Simulation summary

Se2O2F2 [C2] was studied in r2SCAN and r2SCAN+rVV10, where its electronic permittivity equals 4.05, its ionic permittivity equals 4.90, its refractive index equals 2.01, its birefringence equals 0.442, its reflectance below the gap equals 0.113 and its electronic polarisability equals 11.3 Å³ per formula unit.
MnSbO4 [Cmmm] was studied in hybrid DFT (HSE06), where its electronic permittivity equals 4.38, its refractive index equals 2.09, its birefringence equals 0.362, its reflectance below the gap equals 0.125 and its electronic polarisability equals 8.64 Å³ per formula unit.
SrAl4Sb2O12 [I4/m] was studied in hybrid DFT (HSE06), where its electronic permittivity equals 3.18, its refractive index equals 1.78, its birefringence equals 0.048, its reflectance below the gap equals 0.079 and its electronic polarisability equals 21.1 Å³ per formula unit.
Within DFT (r2SCAN), barium rhenium hydride (BaReH9) [P63/mmc] is found to have an electronic permittivity of 3.57, an ionic permittivity of 6.93, a refractive index of 1.89, a birefringence of 0.065, a reflectance below the gap of 0.095 and an electronic polarisability of 12.5 Å³ per formula unit.
C3H5CdNO2S [P212121] was studied in r2SCAN and r2SCAN+rVV10, where its electronic permittivity equals 3.45, its ionic permittivity equals 4.43, its refractive index equals 1.86, its birefringence equals 0.106, its reflectance below the gap equals 0.090 and its electronic polarisability equals 13.5 Å³ per formula unit.
Within r2SCAN and r2SCAN+rVV10, SrAu2GeSe2S2 [C2] is found to have an electronic permittivity of 6.76, an ionic permittivity of 8.49, a refractive index of 2.60, a birefringence of 0.363, a reflectance below the gap of 0.197 and an electronic polarisability of 31.6 Å³ per formula unit.
Within DFT (r2SCAN), β-Li3Sb is found to have an electronic permittivity of 8.70, an ionic permittivity of 13.1, a refractive index of 2.95, a birefringence of 0.000, a reflectance below the gap of 0.244 and an electronic polarisability of 12.0 Å³ per formula unit.
calcium aluminum molybdenum oxide (Ca2AlMoO6) [P21/c] was studied in r2SCAN+U and HSE06, where its electronic permittivity equals 4.54, its ionic permittivity equals 18.4, its refractive index equals 2.13, its birefringence equals 0.030, its reflectance below the gap equals 0.131 and its electronic polarisability equals 14.1 Å³ per formula unit.
sodium terbium selenide (NaTbSe2) [R-3m] was studied in r2SCAN and r2SCAN+rVV10, where its electronic permittivity equals 5.52, its ionic permittivity equals 7.66, its refractive index equals 2.35, its birefringence equals 0.304, its reflectance below the gap equals 0.162 and its electronic polarisability equals 14.5 Å³ per formula unit.
Within hybrid DFT (HSE06), sodium niobium oxide (Na3NbO4) [C2/m] is found to have an electronic permittivity of 3.08, a refractive index of 1.76, a birefringence of 0.098, a reflectance below the gap of 0.075 and an electronic polarisability of 9.47 Å³ per formula unit.
BaAgBiSe3 [P21/m] was studied in r2SCAN and r2SCAN+rVV10, where its electronic permittivity equals 8.61, its ionic permittivity equals 23.0, its refractive index equals 2.93, its birefringence equals 0.447, its reflectance below the gap equals 0.242 and its electronic polarisability equals 29.4 Å³ per formula unit.
Within r2SCAN and r2SCAN+rVV10, CdCON2H4Cl2 [P-1] is found to have an electronic permittivity of 2.86, an ionic permittivity of 2.97, a refractive index of 1.69, a birefringence of 0.101, a reflectance below the gap of 0.066 and an electronic polarisability of 12.8 Å³ per formula unit.
monoclinic Li2Co(SO4)2 was studied in hybrid DFT (HSE06), where its electronic permittivity equals 2.49, its refractive index equals 1.58, its birefringence equals 0.013, its reflectance below the gap equals 0.050 and its electronic polarisability equals 11.9 Å³ per formula unit.
thallium scandium telluride (TlScTe2) [R-3m] was studied in hybrid DFT (HSE06), where its electronic permittivity equals 10.1, its refractive index equals 3.18, its birefringence equals 0.145, its reflectance below the gap equals 0.272 and its electronic polarisability equals 22.4 Å³ per formula unit.
Within r2SCAN and r2SCAN+rVV10, mercury beryllium telluride (HgBeTe2) [Pmc21] is found to have an electronic permittivity of 9.27, an ionic permittivity of 4.33, a refractive index of 3.04, a birefringence of 0.113, a reflectance below the gap of 0.255 and an electronic polarisability of 19.5 Å³ per formula unit.
Within hybrid DFT (HSE06), ScRuSbO6 [P42nm] is found to have an electronic permittivity of 5.19, a refractive index of 2.28, a birefringence of 0.167, a reflectance below the gap of 0.152 and an electronic polarisability of 14.3 Å³ per formula unit.
Within r2SCAN+U and HSE06, BiMnGeO5 [C2/c] (remark: has imaginary modes) is found to have an electronic permittivity of 4.79, a refractive index of 2.19, a birefringence of 0.096, a reflectance below the gap of 0.139, an electronic polarisability of 13.4 Å³ per formula unit and a highest polar longitudinal frequency of 827 cm-1.
TlMgPO4·6H2O [Pmn21] was studied in r2SCAN and r2SCAN+rVV10 (remark: has imaginary modes), where its electronic permittivity equals 2.57, its refractive index equals 1.60, its birefringence equals 0.009, its reflectance below the gap equals 0.054, its electronic polarisability equals 18.8 Å³ per formula unit and its highest polar longitudinal frequency equals 3522 cm-1.
scandium vanadium oxide (Sc3VO7) [C2221] was studied in hybrid DFT (HSE06), where its electronic permittivity equals 5.09, its refractive index equals 2.26, its birefringence equals 0.056, its reflectance below the gap equals 0.149 and its electronic polarisability equals 16.5 Å³ per formula unit.
PtTe2F [C2/m] was studied in r2SCAN and r2SCAN+rVV10, where its electronic permittivity equals 17.3, its ionic permittivity equals 6.54, its refractive index equals 4.15, its birefringence equals 2.128, its reflectance below the gap equals 0.375 and its electronic polarisability equals 18.2 Å³ per formula unit.
Within hybrid DFT (HSE06), CoS2O6F2 [P-3] is found to have an electronic permittivity of 2.32, a refractive index of 1.52, a birefringence of 0.075, a reflectance below the gap of 0.043 and an electronic polarisability of 10.4 Å³ per formula unit.
cuspidine-type Gd4Ga2O9 was studied in r2SCAN and HSE06, where its electronic permittivity equals 3.57, its ionic permittivity equals 11.2, its refractive index equals 1.89, its birefringence equals 0.027, its reflectance below the gap equals 0.095 and its electronic polarisability equals 23.9 Å³ per formula unit.
Within r2SCAN0, PbCuAsS3 [Pmn21] is found to have an electronic permittivity of 6.88.
Within hybrid DFT (HSE06), LuBiO3 [C2/c] is found to have an electronic permittivity of 4.38, a refractive index of 2.09, a birefringence of 0.094, a reflectance below the gap of 0.125 and an electronic polarisability of 9.80 Å³ per formula unit.